Calculated properties

Q: What does r²SCAN give for Hf₃MgN (Pm3̄m)?
A: The unit-cell volume (Z = 1) is 88.25 Å³.